We ran Eliashberg theory (on r2SCAN's linear response, with PBEsol's spin-orbit correction) on Hf2YN3 (space group #164) and found that its linear specific heat coefficient γel (r2SCAN, incl. any SOC correction) is 5.65 mJ/(mol K²), its anisotropic Eliashberg Tc (r2SCAN, with any spin-orbit correction) is 4.9 K, its λ is 0.60, its isotropic Eliashberg Tc is 4.7 K, its r2SCAN Fermi-surface spread of the superconducting gap Δk, including any spin-orbit correction is 42 % and its clean-limit London penetration depth (r2SCAN, with any spin-orbit correction) is 37 nm. When V4BP3 (space group P63/mmc) (spin-orbit: if heavy) is calculated with r2SCAN with the coupling to phonons, the linear specific heat coefficient γel (r2SCAN, incl. any SOC correction) is 12.63 mJ/(mol K²). When AgPd2Ba6 (space group #162) is calculated with r2SCAN with the coupling to phonons, the linear specific heat coefficient γel (r2SCAN, incl. any SOC correction) is 14.99 mJ/(mol K²). We ran r2SCAN with the coupling to phonons on Al3Pd2La (space group #191) and found that its linear specific heat coefficient γel (r2SCAN, incl. any SOC correction) is 8.80 mJ/(mol K²).